WTiMo2Se7S (space group P1), close pair by PBEsol+DMFT → maximum long-time d-shell magnetic moment in the paramagnetic phase 0.223 Bohr magnetons, maximum instantaneous local moment of a d shell 1.768 Bohr magnetons
trigonal AlSiCN (space group P3m1, trigonal), pressurized to 8 GPa by r2SCAN meta-GGA → lowest ω_opt(Γ) (< 0 if imaginary) 258.1 1/cm, average lattice thermal conductivity at 300 K 377.7 W m-1 K-1, in-plane (⊥ c) lattice thermal conductivity at 300 K 421.4 W m-1 K-1, lattice contribution to the c-axis thermal conductivity at 300 K 290.4 W m-1 K-1, Tr(κL)/3 at 300 K with zero isotopic mass variance 392.0 W m-1 K-1